Calculated properties

r2SCAN+rVV10 predicts that Sr2Mg12Pd7 (P-6) has a total magnetic moment of 0.00 μB/formula unit.
PBEsol predicts that FePtPd6 (Cmcm) (remark: another spin order may be lower) has a total magnetic moment of 5.14 μB per formula unit.
r2SCANh predicts that ζ-V₂O₅ has a net magnetic moment of 0.00 μB per formula unit.
revTPSS predicts that MnCo4Ni3 (P-4m2) (remark: another spin order may be lower) has a magnetic moment per formula unit of 11.96 μB.
HSE06+D3 predicts that PdPtI₄ (#15) has a net moment of 0.00 μB per formula unit.
r²SCAN predicts that AlSnF7 (Imma) has a net moment of 0.00 μB/formula unit.
HSE06 gives TbPtP (#216) (remark: another spin order may be lower) a total spin moment of 6.0 μB/formula unit.
PBEsol gives Sr₂RuO₂S₂ (#139) (remark: another spin order may be lower) a total magnetic moment per formula unit of 1.76 μB.
r²SCAN gives V₄SnSiC₂ (#187) a magnetic moment per formula unit of 0.65 μB.
LDA gives HfVSn₂S₈ (#12) (remark: another spin order may be lower) a magnetic moment of 0.94 μB per formula unit.
PBE0 gives Cs₁₄Zr₇AsF₃₉ (#143) a total spin moment of 0.00 μB per formula unit.
r²SCAN gives CsVTeO₆ (#74) a net magnetic moment of 0.00 μB/formula unit.